Simulation summary

[r²SCAN+rVV10] AgErTe2 [P-421m]: formation energy from the elements = -1.1 eV per atom
[r²SCAN with spin-orbit coupling, self-consistent] RbOsO3 [P63/mmc]: K (self-consistent r2SCAN+SOC) = -12.17 MJ/m³, MAE per magnetic atom (r2SCAN, self-consistent) = -5.276 meV
[DFT (r2SCAN)] Cu4Al [P213]: density = 7.66 g/cm3, decomposition energy ΔE_d (compound minus competing phases) = 36 meV/atom, cohesive energy = 3.96 eV per atom, total density of states (TDOS) at E_F = 0.26 per eV per atom
[r²SCAN+rVV10] MnCl3 [R-3c]: density = 3.17 g/cm3, decomposition energy ΔE_d (compound minus competing phases) = 71 meV/atom, cohesive energy = 3.19 eV per atom
[hybrid DFT (HSE06)] Cs2SbO2(PO4) [Cmcm]: calculated E_g^dir = 4.47 eV
[DFT (r2SCAN)] Sr2BiAlO6 [Fm-3m]: E_g^dir (r2SCAN starting bands) = 0.90 eV
[DFT (PBEsol)] C15 ZrZn2 [Fd-3m], [001] axis strained by -3%, remaining dimensions unchanged: nearest-neighbor distance averaged over all atoms = 2.671 Å, shortest Zn–X distance (X in the first shell) = 2.535 Å, maximum first-shell bond length around zinc = 2.573 Å
[DFT (r2SCAN)] La2Hf2Ta2N5 [R-3m]: formation energy from the elements = -1.5 eV per atom
[DFT (r2SCAN)] LuCd2 [P6/mmm]: bulk modulus B = 66 GPa
[DFT (r2SCAN)] NaLu2AgO4 [P-3m1]: highest Γ-point phonon frequency without LO–TO splitting = 628 cm^-1, wavenumber of the most intense Raman band = 615 cm^-1, dS/dΩ of the strongest Raman line with ω > 50 cm⁻¹ = 118.9 10⁻⁹ per cm and steradian, Raman efficiency summed over all non-longitudinal modes above 50 cm⁻¹ = 248.1 10⁻⁹ per cm and steradian, area of the strongest Raman peak normalized to the total area above 50 cm⁻¹ (LO phonons omitted) = 48 %
[DFT (r2SCAN)] LiPdH [P4/mmm]: decomposition energy ΔE_d (compound minus competing phases) = 17 meV/atom, total density of states (TDOS) at E_F = 0.14 per eV per atom
[r²SCAN with independent particles and HSE06's gap, at long wavelengths] tetragonal CsAuCl3 perovskite, gap: HSE06, wavelength: 589, thickness: 30: zero-frequency IPA refractive index n(0) = 2.59, independent-particle birefringence Δn in the long-wavelength limit = 1.024
[r²SCAN+U] Cs3FeO4 [Cmm2]: calculated E_g^dir = 0.86 eV
[DFT (PBE)] NbRhSb [Pnma]: net magnetization = 0.0 μB/atom
[DFT (r2SCAN)] CoBeB [Fmmm]: formation energy from the elements = -0.2 eV per atom
[DFT (r2SCAN)] Mg2SnS4 [I-4]: net magnetization = 0.0 μB/atom